Bi2Ru2O7 (Fd-3m)
functional: r²SCAN
density of states at the Fermi level with spin-orbit coupling: 0.26 per eV per atom

hexagonal MgYRh (10-10) (P-62m), 6.3-Å-thick slab
functional: r2SCAN+SOC
mean density of states in a window of roughly ±0.2 eV centred on EF: 0.389 states/eV per atom

ThSc4Mg3 (P4/mmm)
functional: r²SCAN
imaginary dielectric function ε2 (interband only) at 3 eV: 7.7
imaginary dielectric function ε2 (interband only) at 5 eV: 6.6

hexagonal Rb3GdSi2O7 (P63/mmc)
functional: r²SCAN
3p orbital population per Si atom (occupied states): 0.9
Si 3p-band center vs. VBM (occupied states): -3.74 eV
2p orbital population per O atom (occupied states): 5.2
O 2p-band center vs. VBM (occupied states): -2.01 eV

orthorhombic CO2 (Pbcn), 3 GPa
functional: rVV10
me*: 0.75 m0

hexagonal Tl2Sc6Sb3Te6 (P63/mcm)
functional: r²SCAN
compression modulus: 36 GPa

tetragonal Cs2PdH4 (100) (P42/mnm), top layer H, then Cs2PdH2, from the bulk band edges
functional: r2SCAN+rVV10
valence band maximum below the vacuum level: 4.6 eV

hexagonal Y3InN2 (P63/mmc)
functional: r²SCAN
calculated density: 5.98 g/cm^3
decomposition energy ΔEd (compound minus competing phases): 49 meV/atom
cohesion energy: 5.53 eV per atom
DOS(EF): 0.32 per eV per atom

Si(001)/Zr5Si3 interface
functional: r²SCAN
interface energy per unit area: 0.95 J/m2

tetragonal EuHCl (P4/nmm)
functional: r²SCAN
atomic volume: 19 Å³/atom

rhombohedral AlH3 (R-3c)
functional: r2SCAN with the gap of HSE06, with independent particles
k (film, λ = 248 nm): 0.01
optical constant n of the film at a wavelength of 248 nm: 2.47

trigonal Li3LaAs2 (P-3m1)
functional: r2SCAN+rVV10
energy of the decomposition reaction yielding solid As: 3.34 eV per As atom

Ba2N2Te (C2/m)
functional: HSE06
remark: without LO-TO splitting
ω_max(Γ): 1653 cm-1

C-type Tm2Si2O7, positive charge carriers (holes)
functional: HSE06
Seebeck coefficient S at T = 600 K and doping concentration 1e+18 cm⁻³: 793 uV/K
Seebeck coefficient S at T = 600 K and doping concentration 1e+19 cm⁻³: 595 uV/K
Seebeck coefficient S at T = 600 K and doping concentration 1e+20 cm⁻³: 398 uV/K
Seebeck coefficient S at T = 600 K and doping concentration 1e+21 cm⁻³: 210 uV/K

cubic BaS(100) with a cubic SrTiO3(100) overlayer
functional: r2SCAN+rVV10
W_sep: 0.752 J/m2
minimum atom–atom distance between film and substrate: 2.48 Å
interfacial dipole shift: 0.678 eV

monoclinic Rb2SrP2O7 (C2/c), positive charge carriers (holes)
functional: HSE06 + SOC
remark: The holes are so heavy that they may hop rather than move in bands, which the calculation assumes
Seebeck coefficient S at T = 600 K and doping concentration 1e+18 cm⁻³: 791 uV/K
Seebeck coefficient S at T = 600 K and doping concentration 1e+19 cm⁻³: 592 uV/K
Seebeck coefficient S at T = 600 K and doping concentration 1e+20 cm⁻³: 394 uV/K
Seebeck coefficient S at T = 600 K and doping concentration 1e+21 cm⁻³: 201 uV/K